Computed values

* YSc₂GaN₄ (space group R3m, rhombohedral), neutral yttrium antisite on the gallium site (YGa) (site 2 of 2), 48-atom host supercell, chemical potentials taken from the elemental phases: DFT-HSE06 energy of formation -2.92 eV
* ZrNbGa (space group P4/nmm, tetragonal), neutral gallium antisite on the zirconium site (GaZr), 24-atom host supercell, chemical potentials taken from the elemental phases: PET-OMAD-S (machine-learned potential) energy of formation 1.72 eV
* ceria (CeO2) (space group Fm-3m), neutral N interstitial, 24-atom cell, O-rich: DFT-r2SCAN energy of formation 4.99 eV
* Ag₁₂CuIn₃ (space group P4/mmm, tetragonal), neutral silver vacancy (VAg) (site 1 of 5), 32-atom host supercell, chemical potentials taken from the elemental phases: DFT-r2SCAN energy of formation 0.63 eV
* ordered Cs₀.₅Rb₀.₅TlI₂ (space group P2/m, monoclinic), neutral thallium vacancy (VTl) (site 2 of 2), 32-atom host supercell, chemical potentials taken from the elemental phases: DFT-r2SCAN energy of formation 2.42 eV
* Sn₅Ge₄Si₃ (space group Pm, monoclinic), neutral silicon vacancy (VSi) (next to 4 Sn), 24-atom host supercell, chemical potentials taken from the elemental phases: DFT-PBEsol (remark: doubtful) energy of formation 0.58 eV
* MgNbRuAl (space group F-43m, cubic), neutral magnesium antisite on the ruthenium site (MgRu), 32-atom host supercell, chemical potentials taken from the elemental phases: optB86b-vdW (remark: doubtful: it includes the strain energy of another functional's geometry) energy of formation 4.13 eV
* beta-HfB₂O₅, neutral oxygen vacancy (VO), O-rich: DFT-r2SCAN energy of formation 6.51 eV
* Li₃VOF₅ (space group P1, triclinic), neutral lithium vacancy (Vac_Li) (site 1 of 3), 30-atom host supercell, chemical potentials taken from the elemental phases: DFT-HSE06 (remark: doubtful: it includes the strain energy of another functional's geometry) energy of formation 5.29 eV
* Zr₃In (space group P6₃/mmc, hexagonal), neutral zirconium antisite on the indium site (ZrIn) (site 1 of 2), 32-atom cell, Zr-rich growth conditions: DFT-PBEsol energy of formation 0.41 eV
* RbK₂Ag₃Sb₂ (space group R-3m, rhombohedral), neutral rubidium vacancy (VRb), 32-atom host supercell, chemical potentials taken from the elemental phases: mBEEF (remark: doubtful: it includes the strain energy of another functional's geometry) energy of formation 2.06 eV
* Mg3MnN3 (space group Cmcm), neutral Mg vacancy (5-fold site), 28-atom cell, from the pure elements: DFT-PBEsol (remark: doubtful: it includes the strain energy of another functional's geometry) energy of formation 3.09 eV
* La₂PtGa (space group P2₁/m, monoclinic), neutral nitrogen interstitial defect (Nᵢ), 32-atom host supercell, chemical potentials taken from the elemental phases: DFT-PBEsol energy of formation -1.55 eV
* brannerite-type zinc metavanadate, neutral oxygen vacancy (Vac_O), O-rich chemical potentials, position 4i, (x, y, z) = (0.35, 0, 0.89): DFT-r2SCAN energy of formation 3.09 eV
* Co7Ge2Si2 (space group P3m1), neutral O interstitial, 33-atom cell, from the pure elements: DFT-PBEsol energy of formation -1.49 eV
* GaAl5As3Sb3 (space group Pm), neutral Al-on-Sb antisite (site 2 of 3), 48-atom cell, from the pure elements: PET-OMat-S (machine-learned potential) energy of formation 2.26 eV
* wolframite-type nickel(II) molybdate, neutral nickel vacancy (VNi), Ni-rich: r²SCAN+U energy of formation 5.23 eV
* ordered GaP₀.₇₅As₀.₂₅ (space group P222₁, orthorhombic), neutral gallium vacancy (VGa) (next to 2 As and 2 P), 32-atom host supercell, chemical potentials taken from the elemental phases: DFT-r2SCAN energy of formation 4.10 eV
* AlZr₃N₂ (space group P6₃/mmc, hexagonal), neutral aluminum vacancy (VAl), Al-rich: DFT-r2SCAN energy of formation 3.31 eV
* tantalum dioxide fluoride (space group Imma, orthorhombic), neutral tantalum vacancy (VTa), 32-atom host supercell, chemical potentials taken from the elemental phases: DFT-HSE06 (remark: doubtful: it includes the strain energy of another functional's geometry) energy of formation 16.61 eV
* CaTi₄O₈ (space group R-3m, rhombohedral), neutral titanium vacancy (VTi) (site 1 of 2), 26-atom host supercell, chemical potentials taken from the elemental phases: SCAN+rVV10 (remark: doubtful: it includes the strain energy of another functional's geometry) energy of formation 7.77 eV
* Sr2Ag4SbAs3 (space group P-4m2), neutral Sr vacancy, 30-atom cell, from the pure elements: DFT-HSE06 (remark: doubtful: it includes the strain energy of another functional's geometry) energy of formation 3.97 eV
* SrNi₄SbAs₂ (space group P4/mmm, tetragonal), neutral nickel antisite on the arsenic site (NiAs), 32-atom host supercell, chemical potentials taken from the elemental phases: SOGGA (remark: doubtful: it includes the strain energy of another functional's geometry) energy of formation 2.19 eV
* ordered HfSn₀.₅Ge₀.₅O₄ (space group Pmmm, orthorhombic), neutral hafnium vacancy (VHf) (site 2 of 3), 24-atom host supercell, chemical potentials taken from the elemental phases: TPSS (remark: doubtful: it includes the strain energy of another functional's geometry) energy of formation 16.83 eV